Computed values

## CoPtAl2 (P21), +1.5% uniaxial strain along [100]
PBEsol+DMFT results
Sommerfeld parameter γ: 12.428 mJ/(mol K²)

## Sc₄BC₄ (P4/mmm, No. 123)
r2SCAN meta-GGA results
E_above_hull: 59 meV/atom
crystal binding energy relative to isolated atoms: 6.46 eV per atom
Fermi-level density of states: 0.41 per eV per atom
Sommerfeld constant without mass enhancement: 8.82 mJ/(mol K²)
density: 3.55 g cm⁻³

## W₂ZrTiN₄ (Amm2, No. 38), cell parameters taken from TiNbW₂N₄
PBEsol+DMFT results
Sommerfeld parameter γ: 3.376 mJ/(mol K²)

## RuNiMo (P2₁/m, No. 11)
r2SCAN meta-GGA results
E_above_hull: 22 meV/atom
crystal binding energy relative to isolated atoms: 5.55 eV per atom
Fermi-level density of states: 0.77 per eV per atom
Sommerfeld constant without mass enhancement: 5.43 mJ/(mol K²)
density: 10.74 g cm⁻³

## Zr₂HfSe₆ (P3̄m1, No. 164)
r²SCAN+rVV10 results
isochoric molar heat capacity at 50 K: 74.7 J/(mol K)
isochoric molar heat capacity at 100 K: 155.7 J/(mol K)
isochoric molar heat capacity at 200 K: 203.4 J/(mol K)
isochoric molar heat capacity at 298 K: 214.2 J/(mol K)
isochoric molar heat capacity at 600 K: 222.3 J/(mol K)
isochoric molar heat capacity at 1000 K: 223.2 J/(mol K)

## Zn₈Au₂Ag₃ (R3̄m, No. 166)
r2SCAN meta-GGA results
E_above_hull: 89 meV/atom
crystal binding energy relative to isolated atoms: 2.13 eV per atom
Fermi-level density of states: 0.25 per eV per atom
Sommerfeld constant without mass enhancement: 7.5 mJ/(mol K²)
density: 9.90 g cm⁻³
energy of formation including the spin-orbit interaction: -0.040 eV per atom

## Al₂Ti (Cmmm, No. 65), biaxially strained by +1.5% in the (100) plane
PBEsol+DMFT results
Sommerfeld parameter γ: 3.003 mJ/(mol K²)

## GaCaSi (P6₃/mmc, No. 194)
r2SCAN meta-GGA results
E_above_hull: 2 meV/atom
crystal binding energy relative to isolated atoms: 3.73 eV per atom
Fermi-level density of states: 0.32 per eV per atom
Sommerfeld constant without mass enhancement: 2.25 mJ/(mol K²)
density: 3.56 g cm⁻³
observed: GaCaSi (phase not stated): Sommerfeld coefficient = 3.9 mJ/(mol K²)

## Ag6CdTe4 (I-42m)
r²SCAN+rVV10 results
E_above_hull: 44 meV/atom
crystal binding energy relative to isolated atoms: 2.88 eV per atom
Fermi-level density of states: 0.007 per eV per atom
Sommerfeld constant without mass enhancement: 0.18 mJ/(mol K²)
density: 7.92 g cm⁻³
energy of formation including the spin-orbit interaction: -0.111 eV per atom

## CaYPd4Ga2 (P-6m2)
r2SCAN meta-GGA results
E_above_hull: 34 meV/atom
crystal binding energy relative to isolated atoms: 4.37 eV per atom
Fermi-level density of states: 0.48 per eV per atom
Sommerfeld constant without mass enhancement: 9.04 mJ/(mol K²)
density: 7.61 g cm⁻³

## V5B6 (Cmmm)
r2SCAN meta-GGA results
E_above_hull: 4 meV/atom
crystal binding energy relative to isolated atoms: 6.39 eV per atom
Fermi-level density of states: 0.34 per eV per atom
Sommerfeld constant without mass enhancement: 8.9 mJ/(mol K²)
density: 5.59 g cm⁻³

## La2Ir2O7 (Fd-3m)
r2SCAN meta-GGA results
E_above_hull: 22 meV/atom
crystal binding energy relative to isolated atoms: 6.02 eV per atom
Fermi-level density of states: 0.38 per eV per atom
Sommerfeld constant without mass enhancement: 9.9 mJ/(mol K²)
density: 8.90 g cm⁻³
energy of formation including the spin-orbit interaction: -2.232 eV per atom